YSc2UO6 (#26) was studied in r2SCAN meta-GGA, where its density equals 6.75 g/cm³, its energy above competing phases equals 42 meV/atom and its cohesive energy equals 7.15 eV/atom.